Calculated properties

| Compound | Symmetry | Functional | Remark | Result |
|---|---|---|---|---|
| amorphous (HfO2)0.75(La2O3)0.25 | - | r²SCAN+rVV10 | a learned potential made the glass | density 7.99 g/cm³ |
| Eu3Dy2Si3 | P4/mbm | r2SCAN | - | density 6.82 g/cm³; energy above competing phases 30 meV/atom; states at Fermi level 0.46 per eV per atom |
| PrCuSn2 | Cmcm | r2SCAN | - | density 7.68 g/cm³ |
| amorphous (SiO2)0.641(SrO)0.254(Ta2O5)0.105 | - | a learned potential | - | density 3.901 g/cm³; number density 66.914 atoms/nm³; mean coordination of the cations 4.958 |
| amorphous (HfO2)0.72(WO3)0.28 | - | r²SCAN+rVV10 | a learned potential made the glass | density 8.123 g/cm³; Young's modulus 110.771 GPa; mean coordination of the cations 6.033; mean bond length 2.034 Å; formation energy -3.211 eV/atom |
| La2Ni3IrGe4 | P4mm | r2SCAN | - | density 8.83 g/cm³ |
| Ba5SrCa5 | P-6m2 | r2SCAN | - | density 2.54 g/cm³ |
| Y4SeS4 | C2/m | r2SCAN | - | density 4.264 g/cm³; mean distance to the nearest neighbour 2.722 Å; lattice constant a 13.20 Å; lattice constant b 3.946 Å; lattice constant c 9.763 Å; β of the conventional cell 120.4 ° |
| BaV2O6 | C2/m | r²SCAN+rVV10 | - | density 3.90 g/cm³; energy above competing phases 42 meV/atom; cohesive energy 6.05 eV/atom |
| HfZr2C3 | P-3m1 | r2SCAN | - | density 8.53 g/cm³; energy above competing phases 3 meV/atom; cohesive energy 7.80 eV/atom; states at Fermi level 0.13 per eV per atom |
| Cd2Zn3InGa4As5S5 | Pmm2 | r2SCAN | - | density 4.92 g/cm³; energy above competing phases 29 meV/atom; cohesive energy 3.12 eV/atom |
| amorphous Te57.14Sb28.57Ge14.29 | - | r²SCAN+rVV10 | a learned potential made the glass | density 5.80 g/cm³ |
| CrVF7 | P-1 | r²SCAN+U+rVV10 | - | density 3.54 g/cm³; energy above competing phases 8 meV/atom |
| Li2Rh | P6/mmm | r2SCAN | - | density 4.88 g/cm³; energy above competing phases 25 meV/atom; cohesive energy 3.00 eV/atom; states at Fermi level 0.28 per eV per atom |
| BaAc2SbTe2 | P-3m1 | r²SCAN+rVV10 | - | density 6.79 g/cm³; energy above competing phases -4 meV/atom; cohesive energy 4.78 eV/atom; states at Fermi level 0.28 per eV per atom |
| Mn2NbS6 | C2/m | r²SCAN+rVV10 | - | density 3.86 g/cm³; energy above competing phases 58 meV/atom; cohesive energy 4.47 eV/atom; states at Fermi level 0.30 per eV per atom |
| In2Sn2S5 | Cmc21 | r²SCAN+rVV10 | - | density 4.97 g/cm³; energy above competing phases 67 meV/atom; cohesive energy 3.66 eV/atom |
| Y11ThTa3TcO28 | P2 | r2SCAN | - | density 6.52 g/cm³; energy above competing phases 4 meV/atom; cohesive energy 7.29 eV/atom |
| LiGa2AsSe2 | I-4m2 | r²SCAN+rVV10 | - | density 4.62 g/cm³; energy above competing phases 18 meV/atom; cohesive energy 3.52 eV/atom |
| Hf18Si19 | Pmmn | r2SCAN | - | density 10.00 g/cm³; energy above competing phases 4 meV/atom; cohesive energy 6.32 eV/atom; states at Fermi level 0.23 per eV per atom |
| TiNbIr2 | I4/mmm | r2SCAN | - | density 14.11 g/cm³; energy above competing phases 87 meV/atom; cohesive energy 7.05 eV/atom; states at Fermi level 0.82 per eV per atom |
| Li2CdSiSe2Te2 | Fmm2 | r2SCAN | - | density 4.346 g/cm³; mean distance to the nearest neighbour 2.467 Å; lattice constant a 8.336 Å; lattice constant b 8.655 Å; lattice constant c 12.02 Å; mean distance from the Li site to its 4 nearest neighbours 2.632 Å |
| amorphous (Al2O3)0.733(La2O3)0.171(SiO2)0.095 | - | r²SCAN+rVV10 | a learned potential made the glass | density 3.79 g/cm³ |
| NbV5C3 | C2/m | r2SCAN | - | density 6.10 g/cm³; energy above competing phases 106 meV/atom; cohesive energy 6.32 eV/atom; states at Fermi level 0.65 per eV per atom |
| Mg3S2Te | P6_3mc | r2SCAN | - | density 2.827 g/cm³; mean distance to the nearest neighbour 2.498 Å; lattice constant a 4.200 Å; lattice constant c 20.35 Å; mean distance from the Mg site to its 4 nearest neighbours 2.571 Å |
| CsNbO2F2 | Pc | PBEsol | - | density 4.88 g/cm³; energy above competing phases -2 meV/atom |
| NiZnAsBr | P3m1 | r²SCAN+rVV10 | - | density 6.25 g/cm³; energy above competing phases 186 meV/atom; cohesive energy 3.16 eV/atom; states at Fermi level 0.21 per eV per atom |
| Y4GeS3 | Cmmm | r2SCAN | - | density 4.87 g/cm³; energy above competing phases 17 meV/atom; cohesive energy 5.67 eV/atom; states at Fermi level 0.30 per eV per atom |
| amorphous ZnO–In2O3–SnO2 (74.3 mol% ZnO, 14.3 mol% In2O3, 11.4 mol% SnO2) | - | r²SCAN+rVV10 | a learned potential made the glass | density 6.19 g/cm³ |
| amorphous Ge8Sb36Te56 (at.%) | - | r²SCAN+rVV10 | a learned potential made the glass | density 5.80 g/cm³ |
| Cu2ZrTe3 | C2/m | r²SCAN+rVV10 | - | density 6.70 g/cm³; cohesive energy 4.22 eV/atom; states at Fermi level 0.025 per eV per atom |
| amorphous Al0.63Hf0.25Si0.12O0.842N0.562 | - | r²SCAN+rVV10 | a learned potential made the glass | density 5.130 g/cm³; Young's modulus 169.650 GPa; mean coordination of the cations 4.659; mean bond length 1.916 Å; formation energy -2.490 eV/atom |